At the r²SCAN level, NdAu2Al2 (P4/nmm, tetragonal) shows a ρλ along the worst axis of 19.5 ×10⁻¹⁶ Ω m². At the r²SCAN+rVV10 level, WTe$_2$ (#12) shows a ρλ along the worst axis of 776 ×10⁻¹⁶ Ω m². At the r²SCAN level, Ti$_4$Ta$_2$C$_3$S$_3$ (#15) shows a ρλ along the worst axis of 25.5 ×10⁻¹⁶ Ω m². At the r²SCAN level, Mg3Ag6Ga (P21/m) shows a ρλ along the worst axis of 17.3 ×10⁻¹⁶ Ω m². According to r²SCAN, Hf$_2$Ir$_5$Si$_3$ (#36) has a ρλ along the worst axis of 85.9 ×10⁻¹⁶ Ω m². At the r²SCAN level, Mg$_2$Pt$_2$Zn$_3$ (#12) shows a ρλ along the worst axis of 13.5 ×10⁻¹⁶ Ω m². At the r²SCAN level, V2Pt9Au (P4/mmm) shows a ρλ along the worst axis of 27.6 ×10⁻¹⁶ Ω m². At the r²SCAN level, CrNi5Zn4 (P4/mmm) shows a ρλ along the worst axis of 21.9 ×10⁻¹⁶ Ω m². At the r²SCAN level, CoTe (#194) shows a ρλ along the worst axis of 44.6 ×10⁻¹⁶ Ω m². At the r²SCAN level, Ta$_4$FeGe$_3$ (#140) shows a ρλ along the worst axis of 29.5 ×10⁻¹⁶ Ω m² and a charge-current spin polarization P$_j$ of -13 %. According to r²SCAN+rVV10, Y6AsP2Te3 (C2/m) has a ρλ along the worst axis of 44.3 ×10⁻¹⁶ Ω m². At the r²SCAN level, Zn$_3$Ga$_6$Sn (#36) shows a ρλ along the worst axis of 20.7 ×10⁻¹⁶ Ω m². At the r²SCAN level, Mn3CrSe6 (R3) shows a ρλ along the worst axis of 50.6 ×10⁻¹⁶ Ω m² and a charge-current spin polarization P$_j$ of 100 %. At the r²SCAN level, Ba3Ag9Al2 (Immm) shows a ρλ along the worst axis of 33.3 ×10⁻¹⁶ Ω m². According to r²SCAN, BaRhIrGe2 (I-4m2) has a ρλ along the worst axis of 40.1 ×10⁻¹⁶ Ω m². At the r²SCAN level, Sc$_4$C$_2$SbS (#187) shows a ρλ along the worst axis of 278 ×10⁻¹⁶ Ω m².